## triclinic NbO2 (niobium(IV) oxide) in P-1, triclinic, at 600 K
r2SCAN meta-GGA results
cubic-to-harmonic force ratio in percent at classical thermal displacements: 22
four-phonon percentage of the total scattering rate of heat-carrying phonons: 9
percentage of κ_lat carried by phonon coherences: 11